{"formula": "amorphous Ni44Au31B18P7", "xc": "DFT (r2SCAN)", "remark": "a learned potential made the glass", "Kubo-Greenwood resistivity at room temperature [μΩ·cm]": 142}